Calculations on BaMnS3 in C2/c with DFT (r2SCAN) yield an electron effective mass at 9° from the normal to the ab plane of 0.62 m₀, an electron effective mass along the b axis of 1.7 m₀ and an electron effective mass m_e* at 9° from a of 2.3 m₀.

Calculations on the CaF2(111) [Fm-3m]/Sc2Si2O7(110) [C2/m] interface with r2SCAN+rVV10 yield a work of separation per unit area of 1.07 J/m2, a shortest interatomic distance across the interface of 2.06 Å and an interface dipole of -0.768 eV.

With rVV10, we obtain for ScAs3Te6 in R3m a theoretical energy gap of 0.43 eV.

Calculations on La3CoGa3Ge2 in P-62m with DFT (r2SCAN) yield a worst-axis ρ_0λ of 40.9 ×10⁻¹⁶ Ω m² and a transport spin polarization P_t of 36 %.